Simulation summary

With hybrid DFT (HSE06), we obtain for PrTeCl [P4/nmm] a undoped Seebeck coefficient with scattering by density of states (600 K) of -643 μV/K and a undoped Seebeck coefficient with scattering by density of states (900 K) of -474 μV/K. With HSE06 with spin–orbit coupling, we obtain for ZrSnTe [#129] a undoped Seebeck coefficient with scattering by density of states (600 K) of 34 μV/K and a undoped Seebeck coefficient with scattering by density of states (900 K) of 44 μV/K. Calculations on Sr2MgSb2 [Cmc21] with r2SCAN with spin–orbit coupling (remark: The undoped crystal's own electrons and holes change the coefficient by 10 μV/K or more up to 10¹⁸ per cm³ at 900 K, and the second set's often at heavier doping and lower temperature too. Those values hang on the gap, and on giving electrons and holes the same relaxation time. r2SCAN usually makes a gap too narrow. HSE06 gives these bands a gap of 1.17 eV) yield a undoped Seebeck coefficient with scattering by density of states (600 K) of -657 μV/K and a undoped Seebeck coefficient with scattering by density of states (900 K) of -478 μV/K. Calculations on FeSi4P4 [#1] with HSE06 with spin–orbit coupling yield a undoped Seebeck coefficient with scattering by density of states (900 K) of -530 μV/K.